Simulation summary

AgGe₂P₃ (Cc)
functional: PBEsol
conventional cell volume (24 atoms): 497.8 Å³
volume per atom: 20.74 Å³

Gd(OH)₂Br (P2₁/m)
functional: r²SCAN+rVV10
cell volume (12 atoms): 151.9 Å³
volume per atom: 12.66 Å³

FeB-type HfSi (Pnma)
functional: r2SCAN
volume of the conventional unit cell: 135.1 Å³
number of atoms in the cell: 8

ZrIr4Ga (F-43m)
functional: AM05
cell volume: 386.2 Å³
number of atoms in the cell: 24

MgAl₂Se₄ (P-42m)
functional: r²SCAN+rVV10
conventional cell volume (7 atoms): 174.4 Å³
volume per atom: 24.92 Å³

NaLuPd₆O₈ (Pm-3)
functional: PBEsol
unit cell volume (Z = 1): 185.6 Å³
volume per atom: 11.60 Å³

Sc₆Zn₆SnSi₂ (C2/m)
functional: r2SCAN
volume of the unit cell (30 atoms): 533.1 Å³

hexagonal MnNiGe (P6₃/mmc)
functional: r2SCAN
cell volume V (6 atoms): 78.42 Å³
volume per atom: 13.07 Å³

Fe₄NiPd₃B₈ (Cm)
functional: PBE
conventional cell volume (Z = 2): 282.6 Å³

GaAlInBP₄ (Pm)
functional: LDA
cell volume (8 atoms): 149.4 Å³
volume per atom: 18.68 Å³

CuFeO₂ (copper(I) ferrite) (C2/m)
functional: MACE-MPA-0 (machine-learned potential)
remark: doubtful
volume of the unit cell (Z = 2): 94.39 Å³

Rb₂CeSnTe₄ (P2/m)
functional: r²SCAN+rVV10
volume of the unit cell (Z = 1): 305.8 Å³

SrPdMnSiGe (C2)
functional: r2SCAN
unit-cell volume (10 atoms): 192.8 Å³

MgInGaTe₄ (I-4)
functional: HSEsol
unit-cell volume (14 atoms): 468.0 Å³

BaSO₄ (barium sulphate) (I4₁/amd)
functional: PBE
unit cell volume: 401.0 Å³
number of formula units Z: 4

HfCuSi₂ (P4/nmm)
functional: PET-OMat-S (machine-learned potential)
unit cell volume (8 atoms): 122.1 Å³